First-principles data

When BIrLa (P2<sub>1</sub>/c) is calculated with r²SCAN, the resistivity at 300 K of a square wire 8 nm wide in r2SCAN is 90.3 μΩ cm.
When CuGa<sub>5</sub>Hf<sub>2</sub> (P4/mmm) is calculated with r²SCAN, the resistivity at 300 K of a square wire 8 nm wide in r2SCAN is 29.3 μΩ cm.
We ran r²SCAN on HfMo<sub>6</sub>Nb<sub>5</sub> (P4/mmm) and found that its resistivity at 300 K of a square wire 8 nm wide in r2SCAN is 24.2 μΩ cm.